- KN3 (space group R-3m): r2SCAN+rVV10 net moment per formula unit 0.00 μB
- Cu3Nb2O8 (space group P-1): r2SCAN+U net magnetic moment 0.00 μB per formula unit
- L12 Mn3Pt: mBEEF magnetic moment 12.67 μB per formula unit
- RbPdAuCl4 (space group Pnma): r²SCAN total magnetic moment 0.00 μB/formula unit
- L12 ScIn3 (space group Pm-3m): LDA net magnetic moment 0.00 μB per formula unit
- Au2Mn2OF6 (space group Fd-3m): PBE+U (remark: another spin order may be lower) total magnetic moment 8.00 μB/formula unit
- AuHg2 (space group I4/mcm): r²SCAN total spin moment 0.00 μB per formula unit
- CuP2VS6 (space group P2/c): LDA (remark: not the ground state) net magnetic moment 1.45 μB per formula unit
- AlB (space group R3m): r2SCAN+rVV10 magnetic moment per formula unit 0.00 μB
- CuZnTi4N3 (space group P3m1): OFR2 magnetic moment 0.00 μB/formula unit
- Ca2YP (space group I4/mmm): r²SCAN net magnetic moment per f.u. 0.00 μB
- Ba2TaO4 (space group P4/mmm): r²SCAN total spin moment per formula unit 0.00 μB
- Sr3ThAs2Te2 (space group R-3m): r2SCAN+rVV10 magnetic moment per formula unit 0.00 μB
- Mg16Cr7N24S (space group Pm): HSE06 (remark: the magnetic order is undecided) magnetic moment 8.00 μB/formula unit
- Na3As (space group P63/mmc): r2SCAN+rVV10 magnetic moment 0.00 μB per formula unit
- HfMn4Al (space group F-43m): r²SCAN net magnetic moment 0.00 μB/formula unit
- skutterudite EuRu4Sb12: r2SCANh net moment 7.00 μB/formula unit
- NbMnCo2 (space group Fm-3m): r²SCAN total magnetic moment 6.0 μB/formula unit
- BaP10 (space group Cmc21): HSE06 magnetic moment per formula unit 0.00 μB
- FeS (space group P42/mmc): r²SCAN total spin moment 0.00 μB/formula unit
- K2Hg3Se4 (space group Ibam): r2SCAN+rVV10 total spin moment 0.00 μB per formula unit
- SrReO4 (space group P21/c): r²SCAN total spin moment 0.00 μB per formula unit
- NaMnVO4 (space group Pnma): r2SCAN+U+rVV10 total magnetic moment per formula unit 0.00 μB
- Cs2Pt3Se4 (space group Fmmm): HSEsol net magnetic moment 0.00 μB per formula unit